* YScInN3 (space group Pmmn): hybrid DFT (HSE06) unit cell volume 153.4 Å³, number of formula units Z 2